DFT results

Formula  Space group  Functional  Remark  Result
LiO₈Pa₃  Pm-3m  r²SCAN  -  EST (hole) 0.16 eV; energy of the self-trapped hole level above the valence band maximum 0.68 eV
β-B2O3  Cmc21  r²SCAN  -  EST (hole) 1.02 eV; energy of the self-trapped hole level above the valence band maximum 2.67 eV
MgCd2Se3  Cc  r2SCAN+rVV10  no self-trapped carrier was found  EST (hole) 0.00 eV
Ca₂O₈Sn₃  C2/m  r²SCAN  -  EST (hole) 0.84 eV; energy of the self-trapped hole level above the valence band maximum 1.97 eV; STH level depth on oxygen 1.97 eV